When Li3CuV4O12 (C2) is calculated with the Bethe-Salpeter equation (on r2SCAN's bands), the S_1 exciton binding energy (BSE) is 0.718 eV, the E(S_1) − E(T_1) is 145.8 meV, the lowest bright exciton oscillator strength for optimally polarised light is 2.31 per nm³, the first bright exciton's total oscillator strength is 0.77 per nm³, the E(first non-dark singlet) − E(S_1) is 49 meV and the energy separation from S_1 to the first bright excitonic state is 159 meV.
When NaInGe2O6 (C2/c) is calculated with the Bethe-Salpeter equation (on r2SCAN's bands), the S_1 exciton binding energy (BSE) is 0.444 eV, the energy separation from S_1 to the first bright excitonic state is 58 meV, the E(first non-dark singlet) − E(S_1) is 58 meV, the first bright exciton's total oscillator strength is 0.45 per nm³, the lowest bright exciton oscillator strength for optimally polarised light is 1.4 per nm³ and the E(S_1) − E(T_1) is 98.5 meV.